Ba$_2$Pt$_4$AgZn$_3$ (P$\bar{4}$m2) | r²SCAN | convex hull distance ΔE$_{hull}$: 89 meV per atom | energy of cohesion: 4.03 eV per atom | density of states at the Fermi energy: 0.21 per eV per atom | bare electronic specific heat coefficient γ: 5.0 mJ/(mol K²) | ρ$_{calc}$: 10.77 g/cm3 | formation energy E$_f$ calculated with spin–orbit coupling (SOC): -0.577 eV per atom
FeCo$_7$ (Fm$\bar{3}$m) | r²SCAN | convex hull distance ΔE$_{hull}$: 43 meV per atom | energy of cohesion: 4.73 eV per atom | density of states at the Fermi energy: 0.60 per eV per atom | bare electronic specific heat coefficient γ: 11.28 mJ/(mol K²) | ρ$_{calc}$: 8.87 g/cm3
WRu2Zn (Fm-3m), at 7.5 GPa | PBEsol+DMFT | Sommerfeld coefficient γ: 1.388 mJ/(mol K²)
anti-CdI2-type Ti2O (P-3m1), +4.5% shear strain between [11-20] and [1-100] | PBEsol+DMFT | Sommerfeld coefficient γ: 3.165 mJ/(mol K²)
SrCuAgSn$_2$ (I$\bar{4}$m2) | r²SCAN | convex hull distance ΔE$_{hull}$: 41 meV per atom | energy of cohesion: 3.35 eV per atom | density of states at the Fermi energy: 0.32 per eV per atom | bare electronic specific heat coefficient γ: 3.70 mJ/(mol K²) | ρ$_{calc}$: 6.82 g/cm3 | formation energy E$_f$ calculated with spin–orbit coupling (SOC): -0.338 eV per atom
ZrV$_2$Fe$_9$ (R$\bar{3}$m) | r²SCAN | convex hull distance ΔE$_{hull}$: 105 meV per atom | energy of cohesion: 4.78 eV per atom | density of states at the Fermi energy: 0.50 per eV per atom | bare electronic specific heat coefficient γ: 14.2 mJ/(mol K²) | ρ$_{calc}$: 7.24 g/cm3
tetragonal SrNbO$_3$ | PBEsol+DMFT | Sommerfeld coefficient γ: 4.455 mJ/(mol K²)
Pb$_2$SrS$_3$ (P$\bar{3}$m1) | GGA-PBEsol | standard entropy at 298.15 K: 247.20 J/(mol K)